{"formula": "Ta-Al-Co-Mo compound TaAlCo4Mo2", "sg": "P-4m2", "xc": "PET-OMat-S (machine-learned potential)", "conventional cell volume [Å³]": 104.9, "number of formula units Z": 1}
{"formula": "LaCo2P2 (lanthanum cobalt phosphide)", "sg": "P4/nmm", "xc": "PET-OMat-S (machine-learned potential)", "unit cell volume (Z = 2) [Å³]": 150.9, "volume per atom [Å³]": 15.09}
{"formula": "GaCuSeTe", "sg": "I4mm", "xc": "DFT (LDA)", "cell volume V [Å³]": 156.4, "number of atoms in the cell": 8}
{"formula": "Nb-Mn-In compound Nb4Mn2In5", "sg": "P2/m", "xc": "DFT (r2SCAN)", "cell volume V (11 atoms) [Å³]": 207.4}
{"formula": "Ni-Pd-Cu-Be compound NiPdCu6Be", "sg": "I4mm", "xc": "DFT (r2SCAN)", "cell volume (Z = 2) [Å³]": 202.9}
{"formula": "AuCu3-type Pt3Y", "xc": "PET-OMat-S (machine-learned potential)", "unit-cell volume (Z = 1) [Å³]": 69.95}
{"formula": "Ti3TaSiC2", "sg": "Cmcm", "xc": "vdW-DF3-opt2", "unit cell volume [Å³]": 357.4, "number of formula units Z": 4}
{"formula": "ZrTaN2 (zirconium tantalum nitride)", "sg": "P-6m2", "xc": "PET-OMAD-S (machine-learned potential)", "unit cell volume [Å³]": 44.07, "number of atoms in the cell": 4, "volume per atom [Å³]": 11.02}
{"formula": "La2Ni2Zn", "sg": "Cmmm", "xc": "DFT (r2SCAN)", "unit cell volume (10 atoms) [Å³]": 214.0}
{"formula": "HgPbTe2 (mercury lead telluride)", "sg": "P-4m2", "xc": "vdW-DF-cx", "cell volume (Z = 1) [Å³]": 163.2}
{"formula": "ordered PbSe0.2S0.8", "sg": "I4/mmm", "xc": "r2SCAN+rVV10", "unit-cell volume (20 atoms) [Å³]": 535.6}
{"formula": "rock-salt strontium polonide", "xc": "r2SCAN+rVV10", "volume of the conventional unit cell [Å³]": 316.0, "number of atoms in the cell": 8}
{"formula": "MgRh2In", "sg": "Fm-3m", "xc": "DFT-PBEsol", "volume of the unit cell (Z = 4) [Å³]": 246.3}
{"formula": "Lu2PdP2 (lutetium palladium phosphide)", "sg": "P63/mmc", "xc": "DFT (r2SCAN)", "volume of the conventional unit cell (10 atoms) [Å³]": 193.3}
{"formula": "YHfN2 (yttrium hafnium nitride)", "sg": "R-3m", "xc": "SCAN+rVV10", "volume of the conventional unit cell (hexagonal axes) [Å³]": 152.1, "number of formula units Z": 3}
{"formula": "Cs2Na2TiTe4 (cesium sodium titanium telluride)", "sg": "C222", "xc": "DFT (r2SCAN)", "conventional cell volume (Z = 2) [Å³]": 779.1, "volume per atom [Å³]": 43.28}
{"formula": "Sc2S2Se", "sg": "R3m", "xc": "PET-OMAD-S+D3(BJ) (machine-learned potential)", "volume of the unit cell (hexagonal axes) [Å³]": 300.4, "number of formula units Z": 3}
{"formula": "fcc elemental silver", "xc": "DFT-PBEsol", "unit-cell volume [Å³]": 66.56, "number of atoms in the cell": 4}
{"formula": "Al2SeF4", "sg": "Cmmm", "xc": "r2SCAN+rVV10", "conventional cell volume (Z = 2) [Å³]": 186.8, "volume per atom [Å³]": 13.34}
{"formula": "Ti-V-W-Co compound TiVWCo9", "sg": "R3m", "xc": "DFT (r2SCAN)", "cell volume (hexagonal axes) [Å³]": 403.6, "number of formula units Z": 3}
{"formula": "Sr-Zn-Al compound Sr6ZnAl", "sg": "Cmmm", "xc": "SevenNet-l3i5 (machine-learned potential)", "unit-cell volume (16 atoms) [Å³]": 692.1}
{"formula": "Pb2ZrTaO6 (lead zirconium tantalum oxide)", "sg": "R3m", "xc": "SevenNet-0 (machine-learned potential)", "conventional cell volume (hexagonal axes, 30 atoms) [Å³]": 432.1}
{"formula": "face-centered tetragonal indium", "xc": "DFT-PBE", "volume of the conventional unit cell [Å³]": 55.03, "number of atoms in the cell": 2}
{"formula": "K2NiF6 (potassium hexafluoronickelate)", "sg": "Fm-3m", "xc": "PBE+U", "cell volume [Å³]": 562.2, "number of atoms in the cell": 36}
{"formula": "Ti3Al (trititanium aluminide)", "sg": "Pmmn", "xc": "MEAM (force field)", "unit cell volume (Z = 2) [Å³]": 135.7}
{"formula": "Cs3Cu2I5 (cesium copper iodide)", "sg": "Pnma", "xc": "optB86b-vdW", "unit cell volume (40 atoms) [Å³]": 1652, "volume per atom [Å³]": 41.29}
{"formula": "Cr3O8 (chromium oxide)", "sg": "P-1", "xc": "r2SCAN+U", "cell volume V [Å³]": 150.7, "number of formula units Z": 1, "volume per atom [Å³]": 13.70}
{"formula": "BiSb3S6", "sg": "Pmc21", "xc": "r2SCAN+D4", "cell volume (Z = 2) [Å³]": 498.6}
{"formula": "Cd3SeTe2", "sg": "P-3m1", "xc": "DFT (r2SCAN)", "unit cell volume [Å³]": 158.9, "number of atoms in the cell": 6, "volume per atom [Å³]": 26.48}
{"formula": "Cs6InPb8", "sg": "R-3", "xc": "r2SCAN+rVV10", "cell volume V (hexagonal axes, 45 atoms) [Å³]": 2124}
{"formula": "Li-Cu-Al compound Li6CuAl", "sg": "P-6m2", "xc": "optB88-vdW", "unit cell volume [Å³]": 131.6, "number of atoms in the cell": 8}
{"formula": "cyanospinel potassium zinc cyanide", "xc": "DFT (r2SCAN)", "unit cell volume [Å³]": 1956, "number of atoms in the cell": 88, "volume per atom [Å³]": 22.23}